Calculated properties

wurtzite GaAs (space group P63mc) was studied in DFT-r2SCAN (remark: signs depend on the cell's orientation), where its Pockels tensor component r33 equals -2.74 pm/V, its Pockels tensor component r51 equals 0.85 pm/V and its Pockels tensor component r13 equals 0.84 pm/V. Within r2SCAN and r2SCAN+rVV10, Sr2SnS4 (space group Ama2) (remark: signs depend on the cell's orientation) is found to have a Pockels tensor component r42 of 2.99 pm/V, a Pockels tensor component r23 of 2.42 pm/V, a Pockels tensor component r13 of -2.35 pm/V, a Pockels tensor component r33 of 2.02 pm/V and a Pockels tensor component r51 of -1.72 pm/V. BeGeP2 (space group I-42d) was studied in DFT-r2SCAN (remark: signs depend on the cell's orientation), where its Pockels tensor component r63 equals -1.09 pm/V and its Pockels tensor component r41 equals -1.00 pm/V. itsiite (Ba₂CaSi₄B₂O₁₄) was studied in DFT-r2SCAN (remark: signs depend on the cell's orientation), where its Pockels tensor component r41 equals 0.67 pm/V and its Pockels tensor component r63 equals 0.41 pm/V. rhombohedral AgBi₂SbS₆ (space group R3, No. 146) was studied in r2SCAN and r2SCAN+rVV10 (remark: signs depend on the cell's orientation), where its Pockels tensor component r33 equals 5.23 pm/V, its Pockels tensor component r22 equals 5.21 pm/V, its Pockels tensor component r13 equals 4.85 pm/V, its Pockels tensor component r11 equals -3.30 pm/V, its Pockels tensor component r51 equals 3.29 pm/V and its Pockels tensor component r41 equals -1.37 pm/V. Within r2SCAN and r2SCAN+rVV10, monoclinic LaGaSe₂ (space group Cm, No. 8) (remark: signs depend on the cell's orientation) is found to have a Pockels tensor component r33 of 5.78 pm/V, a Pockels tensor component r23 of -2.06 pm/V, a Pockels tensor component r13 of -1.95 pm/V, a Pockels tensor component r21 of -1.29 pm/V, a Pockels tensor component r11 of -0.92 pm/V and a Pockels tensor component r31 of -0.66 pm/V. LiInS2 (space group Pna21) was studied in DFT-r2SCAN (remark: signs depend on the cell's orientation), where its Pockels tensor component r33 equals -1.78 pm/V, its Pockels tensor component r23 equals 1.14 pm/V, its Pockels tensor component r51 equals 1.03 pm/V, its Pockels tensor component r13 equals 0.85 pm/V and its Pockels tensor component r42 equals 0.81 pm/V. Within r2SCAN and r2SCAN+rVV10, monoclinic CaHAsO₄·2H₂O (space group Cc, No. 9) (remark: signs depend on the cell's orientation) is found to have a Pockels tensor component r33 of -1.50 pm/V, a Pockels tensor component r13 of 0.84 pm/V, a Pockels tensor component r51 of 0.76 pm/V, a Pockels tensor component r42 of -0.64 pm/V, a Pockels tensor component r62 of -0.38 pm/V and a Pockels tensor component r31 of 0.30 pm/V. Within DFT-r2SCAN, monoclinic Na₂MgSiO₄ (space group Pc, No. 7) (remark: signs depend on the cell's orientation) is found to have a Pockels tensor component r11 of -1.22 pm/V, a Pockels tensor component r31 of 0.79 pm/V, a Pockels tensor component r53 of 0.54 pm/V, a Pockels tensor component r62 of 0.52 pm/V, a Pockels tensor component r21 of 0.46 pm/V and a Pockels tensor component r23 of -0.11 pm/V. rhombohedral Ga₃VO₇ (space group R3m, No. 160) was studied in DFT-r2SCAN (remark: signs depend on the cell's orientation), where its Pockels tensor component r33 equals -4.62 pm/V, its Pockels tensor component r22 equals 1.05 pm/V, its Pockels tensor component r51 equals 0.68 pm/V and its Pockels tensor component r13 equals 0.42 pm/V. hexagonal KZn(CO₃)F (space group P6̄c2, No. 188) was studied in DFT-r2SCAN (remark: signs depend on the cell's orientation), where its Pockels tensor component r22 equals -0.98 pm/V. Within DFT-r2SCAN, rhombohedral MoO₃ (space group R3c, No. 161) (remark: signs depend on the cell's orientation) is found to have a Pockels tensor component r51 of -25.1 pm/V, a Pockels tensor component r33 of -21.5 pm/V, a Pockels tensor component r22 of -13.4 pm/V and a Pockels tensor component r13 of -11.5 pm/V.